Simulation summary

With r2SCAN+D3(BJ), we obtain for BiPTe$_{2}$S in P2/m a unit cell volume of 282.3 Å³, a number of formula units Z of 2 and a volume per atom of 28.23 Å³. Calculations on Cu$_{3}$GeS$_{3}$Br in Pm with r2SCAN yield a cell volume V of 155.3 Å³ and a number of atoms in the cell of 8. With PBEsol, we obtain for Y$_{4}$Co$_{3}$Ga in Pmm2 a cell volume (Z = 1) of 162.3 Å³. With PBEsol, we obtain for ordered Zn$_{0.5}$Cd$_{0.5}$Se in P3m1 a unit cell volume (4 atoms) of 100.6 Å³. With r2SCAN, we obtain for Li$_{2}$Tm$_{3}$PS$_{4}$ in R$\bar{3}$m a cell volume (hexagonal axes) of 603.6 Å³ and a number of atoms in the cell of 30. With rigid-ion Morse (force field), we obtain for Zn$_{2}$ZrO$_{4}$ in Pbam a cell volume V (14 atoms) of 164.1 Å³. With MACE-MPA-0 (machine-learned potential), we obtain for GeSiO4 in C2 a volume of the conventional unit cell of 394.8 Å³ and a number of formula units Z of 4. With r2SCAN+rVV10, we obtain for tetragonal CsN$_{3}$ a unit cell volume (Z = 4) of 335.5 Å³ and a volume per atom of 20.97 Å³. With SevenNet-0 (machine-learned potential), we obtain for Zn2Pt2Sm in P4/mmm (remark: doubtful: it relaxed to a cell whose proportions differ from the given one's by over 8%) a unit cell volume of 95.51 Å³ and a number of atoms in the cell of 5. With PBEsol, we obtain for In$_{4}$Sb$_{3}$N in P$\bar{4}$3m a volume of the unit cell (Z = 1) of 230.1 Å³. With PBE, we obtain for CdHgZnS$_{3}$ in P3m1 a unit-cell volume of 146.1 Å³, a number of atoms in the cell of 6 and a volume per atom of 24.34 Å³. With r2SCAN+SOC, we obtain for BaCa in P63/mmc a unit cell volume of 210.8 Å³ and a number of atoms in the cell of 4. With BLYP, we obtain for SrRh$_{4}$P$_{3}$ in P4/mmm a volume of the unit cell of 144.4 Å³ and a number of atoms in the cell of 8. Calculations on FrZnAs in P$\bar{6}$m2 with PET-MAD-S 1.6 (machine-learned potential) yield a volume of the conventional unit cell (3 atoms) of 96.52 Å³. Calculations on Co8TaSe18 in R-3m with r2SCAN+rVV10 yield a conventional cell volume (hexagonal axes, 81 atoms) of 1505 Å³ and a volume per atom of 18.58 Å³. With r2SCAN+rVV10, we obtain for RhVTe4 in P2/m a unit cell volume (Z = 1) of 151.0 Å³.